Computed values

- PbZnIn$_2$O$_6$ in No. 146: DFT (r2SCAN) shear modulus of elasticity 58 GPa, Young's modulus 155 GPa
- ScOBr on WSe2: HSE06 with r2SCAN's spin-orbit shift calculated bandgap of WSe$_2$ 1.72 eV, calculated bandgap of ScOBr 4.83 eV
- amorphous Ge$_{35}$Sb$_{14}$Te$_{22}$Se$_{29}$ (at.%): r2SCAN+rVV10 (remark: a learned potential made the glass) mass per unit volume 5.29 g/cm^3
- Tl(0001) on tetragonal zirconia-structured HfO$_2$(101): r2SCAN+rVV10 (remark: this method failed a lab check: a work of adhesion's change between two substrates) ideal work of separation 0.48 J/m², W$_{adh}$ (upper limit 2 × metal surface energy) 0.48 J/m², wetting angle 89 deg